Calculated properties

orthorhombic Cs2AuCl (Cmcm)
functional: r2SCAN+rVV10
electron DOS mass m_de: 1.4 m0
effective conduction band density of states (300 K): 4e+19 cm⁻³
energy offset of the second conduction band from the first: 0.81 eV
hole effective mass m_p*: 0.52 m0
density-of-states mass m_d* for holes: 1.0 m0
effective density of states at the valence band edge at 300 K: 2.6e+19 cm⁻³

NaBi3O2(PO4)2 (P1)
functional: DFT-r2SCAN
electron DOS mass m_de: 1.4 m0
effective conduction band density of states (300 K): 4.1e+19 cm⁻³
energy offset of the second conduction band from the first: 0.46 eV
hole effective mass m_p*: 3.1 m0
density-of-states mass m_d* for holes: 6.4 m0
effective density of states at the valence band edge at 300 K: 4e+20 cm⁻³

orthorhombic SnGe2Se2S (Cmc21)
functional: r2SCAN+rVV10
electron DOS mass m_de: 1.9 m0
effective conduction band density of states (300 K): 6.8e+19 cm⁻³
energy offset of the second conduction band from the first: 0.70 eV
hole effective mass m_p*: 0.78 m0
density-of-states mass m_d* for holes: 0.81 m0
effective density of states at the valence band edge at 300 K: 1.8e+19 cm⁻³

Mn2TiS6 (P-3m1)
functional: r2SCAN+rVV10
electron DOS mass m_de: 2.8 m0
effective conduction band density of states (300 K): 1.1e+20 cm⁻³
separation between the lowest conduction band and the next one of the same spin: 0.30 eV
absolute energy difference between the majority- and minority-spin conduction band edges: 0.01 eV
hole effective mass m_p*: 0.83 m0
density-of-states mass m_d* for holes: 2.1 m0

orthorhombic Cs2CeS3 (Cmcm)
functional: r2SCAN+rVV10
electron DOS mass m_de: 49 m0
effective conduction band density of states (300 K): 8.6e+21 cm⁻³
energy offset of the second conduction band from the first: 0.00 eV
hole effective mass m_p*: 2.0 m0
density-of-states mass m_d* for holes: 2.7 m0
effective density of states at the valence band edge at 300 K: 1.1e+20 cm⁻³

tetragonal ordered Mg0.25Hg0.5Cd0.25Te (I-42m)
functional: r2SCAN+rVV10
electron DOS mass m_de: 0.074 m0
effective conduction band density of states (300 K): 5e+17 cm⁻³
energy offset of the second conduction band from the first: 1.96 eV
hole effective mass m_p*: 0.59 m0
density-of-states mass m_d* for holes: 1.3 m0
effective density of states at the valence band edge at 300 K: 3.9e+19 cm⁻³

rhombohedral MgCd2PuO6 (R3)
functional: DFT-r2SCAN
electron DOS mass m_de: 25 m0
effective conduction band density of states (300 K): 3.1e+21 cm⁻³
separation between the lowest conduction band and the next one of the same spin: 0.00 eV
absolute energy difference between the majority- and minority-spin conduction band edges: 0.66 eV
hole effective mass m_p*: 6.8 m0
density-of-states mass m_d* for holes: 11 m0

KLiPbCl6 (P312)
functional: r2SCAN+rVV10
electron DOS mass m_de: 1.0 m0
effective conduction band density of states (300 K): 2.7e+19 cm⁻³
hole effective mass m_p*: 8.6 m0
density-of-states mass m_d* for holes: 19 m0
effective density of states at the valence band edge at 300 K: 2.1e+21 cm⁻³
energy spacing of the two uppermost valence bands: 0.00 eV

RbNa2BiCl6 (R3)
functional: r2SCAN+rVV10
electron DOS mass m_de: 1.3 m0
effective conduction band density of states (300 K): 3.7e+19 cm⁻³
energy offset of the second conduction band from the first: 0.34 eV
hole effective mass m_p*: 9.2 m0
density-of-states mass m_d* for holes: 14 m0
effective density of states at the valence band edge at 300 K: 1.3e+21 cm⁻³

tetragonal Li2Cu2O(SO4)2 (P42)
functional: DFT-r2SCAN
electron DOS mass m_de: 10 m0
effective conduction band density of states (300 K): 7.9e+20 cm⁻³
separation between the lowest conduction band and the next one of the same spin: 0.04 eV
hole effective mass m_p*: 11 m0
density-of-states mass m_d* for holes: 10 m0
effective density of states at the valence band edge at 300 K: 8.1e+20 cm⁻³

trigonal TmAcNpO6 (P-31c)
functional: DFT-r2SCAN
electron DOS mass m_de: 20 m0
effective conduction band density of states (300 K): 2.2e+21 cm⁻³
separation between the lowest conduction band and the next one of the same spin: 0.00 eV
absolute energy difference between the majority- and minority-spin conduction band edges: 0.08 eV
density-of-states mass m_d* for holes: 21 m0
effective density of states at the valence band edge at 300 K: 2.3e+21 cm⁻³

orthorhombic CmVO3 (Pnma)
functional: r2SCAN+U
electron DOS mass m_de: 5.6 m0
effective conduction band density of states (300 K): 3.3e+20 cm⁻³
separation between the lowest conduction band and the next one of the same spin: 0.00 eV
absolute energy difference between the majority- and minority-spin conduction band edges: 1.05 eV
hole effective mass m_p*: 3.9 m0
density-of-states mass m_d* for holes: 2.8 m0

hexagonal ordered Cs2.5Li0.5As (P63/mmc)
functional: r2SCAN+rVV10
electron DOS mass m_de: 0.26 m0
effective conduction band density of states (300 K): 3.3e+18 cm⁻³
energy offset of the second conduction band from the first: 0.57 eV
hole effective mass m_p*: 2.5 m0
density-of-states mass m_d* for holes: 5.5 m0
effective density of states at the valence band edge at 300 K: 3.2e+20 cm⁻³

AgInSnS4 (Imma)
functional: DFT-r2SCAN
electron DOS mass m_de: 0.18 m0
effective conduction band density of states (300 K): 1.9e+18 cm⁻³
energy offset of the second conduction band from the first: 0.21 eV
hole effective mass m_p*: 0.89 m0
density-of-states mass m_d* for holes: 3.1 m0
effective density of states at the valence band edge at 300 K: 1.4e+20 cm⁻³

AgInSn2Br6 (R3)
functional: r2SCAN+rVV10
electron DOS mass m_de: 1.3 m0
effective conduction band density of states (300 K): 3.9e+19 cm⁻³
energy offset of the second conduction band from the first: 0.07 eV
hole effective mass m_p*: 0.49 m0
density-of-states mass m_d* for holes: 0.46 m0
effective density of states at the valence band edge at 300 K: 7.9e+18 cm⁻³

Rb2La2CeO6 (C2/m)
functional: DFT-r2SCAN
electron DOS mass m_de: 42 m0
effective conduction band density of states (300 K): 6.8e+21 cm⁻³
energy offset of the second conduction band from the first: 0.20 eV
hole effective mass m_p*: 4.0 m0
density-of-states mass m_d* for holes: 7.2 m0
effective density of states at the valence band edge at 300 K: 4.8e+20 cm⁻³

monoclinic Pb2CuCl6 (P21/c)
functional: r2SCAN+rVV10
electron DOS mass m_de: 7.9 m0
effective conduction band density of states (300 K): 5.6e+20 cm⁻³
separation between the lowest conduction band and the next one of the same spin: 0.00 eV
absolute energy difference between the majority- and minority-spin conduction band edges: 2.74 eV
hole effective mass m_p*: 7.7 m0
density-of-states mass m_d* for holes: 6.5 m0

cubic CoSc2O4 (Fd-3m)
functional: r2SCAN+U
electron DOS mass m_de: 12 m0
effective conduction band density of states (300 K): 9.9e+20 cm⁻³
separation between the lowest conduction band and the next one of the same spin: 0.00 eV
hole effective mass m_p*: 3.2 m0
density-of-states mass m_d* for holes: 5.4 m0
effective density of states at the valence band edge at 300 K: 3.2e+20 cm⁻³

orthorhombic Ca3PbTe4 (Pmmm)
functional: r2SCAN+rVV10
electron DOS mass m_de: 0.89 m0
effective conduction band density of states (300 K): 2.1e+19 cm⁻³
energy offset of the second conduction band from the first: 0.39 eV
hole effective mass m_p*: 0.22 m0
density-of-states mass m_d* for holes: 0.75 m0
effective density of states at the valence band edge at 300 K: 1.6e+19 cm⁻³

monoclinic Cs2HPO4·2H2O (P21/c)
functional: DFT-r2SCAN
electron DOS mass m_de: 0.46 m0
effective conduction band density of states (300 K): 7.9e+18 cm⁻³
energy offset of the second conduction band from the first: 0.61 eV
density-of-states mass m_d* for holes: 21 m0
effective density of states at the valence band edge at 300 K: 2.3e+21 cm⁻³
energy spacing of the two uppermost valence bands: 0.00 eV

monoclinic BaAuO2 (C2/m)
functional: DFT-r2SCAN
electron DOS mass m_de: 6.9 m0
effective conduction band density of states (300 K): 4.5e+20 cm⁻³
energy offset of the second conduction band from the first: 1.29 eV
hole effective mass m_p*: 1.3 m0
density-of-states mass m_d* for holes: 1.3 m0
effective density of states at the valence band edge at 300 K: 3.7e+19 cm⁻³

monoclinic Na3U2TaN6 (C2/m)
functional: DFT-r2SCAN
electron DOS mass m_de: 2.2 m0
effective conduction band density of states (300 K): 8.1e+19 cm⁻³
separation between the lowest conduction band and the next one of the same spin: 0.39 eV
hole effective mass m_p*: 22 m0
density-of-states mass m_d* for holes: 25 m0
effective density of states at the valence band edge at 300 K: 3.1e+21 cm⁻³

trigonal Cs3Bi2Br6Cl3 (P-3m1)
functional: r2SCAN+rVV10
electron DOS mass m_de: 0.45 m0
effective conduction band density of states (300 K): 7.5e+18 cm⁻³
energy offset of the second conduction band from the first: 0.47 eV
hole effective mass m_p*: 1.2 m0
density-of-states mass m_d* for holes: 3.1 m0
effective density of states at the valence band edge at 300 K: 1.4e+20 cm⁻³

Fr2LiBiBr6 (Fm-3m)
functional: r2SCAN+rVV10
electron DOS mass m_de: 1.5 m0
effective conduction band density of states (300 K): 4.7e+19 cm⁻³
energy offset of the second conduction band from the first: 0.79 eV
hole effective mass m_p*: 1.5 m0
density-of-states mass m_d* for holes: 6.8 m0
effective density of states at the valence band edge at 300 K: 4.5e+20 cm⁻³